crystal  space group  functional  result
Pd-Au-Zn compound PdAuZn$_{10}$  C2/m, monoclinic  PET-OMat-S (machine-learned potential)  unit cell volume 359.7 Å³; number of atoms in the cell 24
lithium copper hydride (LiCuH$_{2}$)  R-3m, rhombohedral  DFT (r2SCAN)  unit cell volume (hexagonal axes) 89.04 Å³; number of atoms in the cell 12
Ni-Pt-Zn compound NiPt$_{2}$Zn  I4/mmm, tetragonal  DFT-PBE  unit cell volume (Z = 2) 112.2 Å³; volume per atom 14.02 Å³
Ag8Cd4Sn3ReSe12S4  Cm, monoclinic  r2SCAN+rVV10  unit cell volume 1677 Å³; number of atoms in the cell 64
Hg-In compound HgIn  P4/mmm, tetragonal  DFT-PBE  unit cell volume 53.56 Å³; number of atoms in the cell 2
Ni-Cu-Al compound NiCuAl$_{2}$  Imm2, orthorhombic  DFT-PBEsol  unit cell volume 101.5 Å³; number of formula units Z 2; volume per atom 12.69 Å³
neodymium rhodium silicide (Nd$_{2}$RhSi$_{3}$)  P6/mmm, hexagonal  DFT (r2SCAN)  unit cell volume (Z = 2) 247.9 Å³
Mg$_{2}$TeCl$_{2}$  C2/m, monoclinic  r2SCAN+D3(BJ)  unit cell volume 238.2 Å³; number of atoms in the cell 10
Ag2YInSe4  I-4  SevenNet-l3i5 (machine-learned potential)  unit cell volume 486.0 Å³; number of formula units Z 2; volume per atom 30.37 Å³
calcium nickel copper silicide (CaNiCuSi$_{2}$)  I-4m2, tetragonal  hybrid DFT (HSE06)  unit cell volume (Z = 2) 157.0 Å³
CaSiS3  P212121  r2SCAN+rVV10  unit cell volume (Z = 4) 434.4 Å³
Na2(H6TeO6)(SO4)  Cc  DFT (r2SCAN)  unit cell volume 848.0 Å³; number of atoms in the cell 80
Zn$_{4}$N$_{2}$HF  F222, orthorhombic  MS1  unit cell volume (32 atoms) 350.7 Å³
sodium lithium aluminum fluoride (Na$_{2}$LiAlF$_{6}$)  Fm-3m, cubic  PET-OMAD-S (machine-learned potential)  unit cell volume (40 atoms) 430.6 Å³
delafossite CoPdO$_{2}$  -  vdW-DF2  unit cell volume (hexagonal axes, Z = 3) 136.4 Å³
Y6Sb5Se  C2/m  DFT-PBEsol  unit cell volume (24 atoms) 664.8 Å³; volume per atom 27.70 Å³
BiBaAsB$_{2}$O$_{7}$  R3, rhombohedral  MACE-MPA-0+D3(BJ) (machine-learned potential)  unit cell volume (hexagonal axes) 496.8 Å³; number of formula units Z 3
zinc mercury telluride (Zn$_{5}$HgTe$_{6}$)  P31m, trigonal  DFT-PBEsol  unit cell volume (12 atoms) 347.2 Å³
cobalt aluminum silicide (Co$_{3}$Al$_{2}$Si)  P-3m1, trigonal  DFT (r2SCAN)  unit cell volume 66.33 Å³; number of formula units Z 1; volume per atom 11.05 Å³
La-Fe-Zn compound La$_{4}$FeZn  C2/c, monoclinic  DFT (r2SCAN)  unit cell volume (Z = 4) 716.4 Å³
lithium fluoride (LiF)  -  DFT (r2SCAN)  unit cell volume (Z = 4) 62.98 Å³
Fe-Co compound Fe$_{3}$Co$_{7}$  C2/m, monoclinic  DFT (r2SCAN)  unit cell volume (20 atoms) 224.6 Å³
Sn$_{2}$SiGeO$_{8}$  I-4m2, tetragonal  DFT (LDA)  unit cell volume 265.1 Å³; number of formula units Z 2
Fe-Pd compound FePd$_{3}$  Pmmm, orthorhombic  EAM (force field)  unit cell volume 56.02 Å³; number of formula units Z 1; volume per atom 14.00 Å³
TiTeS  Cm  HSE06+D3(BJ)  unit cell volume 397.3 Å³; number of formula units Z 6; volume per atom 22.07 Å³
Ba-Ca-La-Au compound BaCaLa$_{2}$Au  P4/mmm, tetragonal  DFT (r2SCAN)  unit cell volume 211.4 Å³; number of atoms in the cell 5
yttrium germanide (YGe$_{3}$)  Cmcm, orthorhombic  DFT (r2SCAN)  unit cell volume (16 atoms) 330.8 Å³
yttrium platinum nitride (Y$_{4}$Pt$_{2}$N)  Fd-3m, cubic  DFT (r2SCAN)  unit cell volume (Z = 16) 2305 Å³
NaVBr6  F-43m  rSCAN  unit cell volume 1039 Å³; number of formula units Z 4
Nb-Pt compound Nb$_{2}$Pt$_{3}$  Immm, orthorhombic  DFT (r2SCAN)  unit cell volume (Z = 2) 160.5 Å³; volume per atom 16.05 Å³
titanium iridium fluoride (TiIrF$_{5}$)  Amm2, orthorhombic  r2SCAN+U  unit cell volume (Z = 22) 1999 Å³
In$_{4}$P$_{2}$AsSb  R3m, rhombohedral  GFN1-xTB (tight binding)  unit cell volume (hexagonal axes) 687.4 Å³; number of atoms in the cell 24; volume per atom 28.64 Å³